Computed values

r²SCAN predicts that CaAlPO (space group Pmc2_1) has a calculated Eg of the non-polar reference phase of 2.15 eV.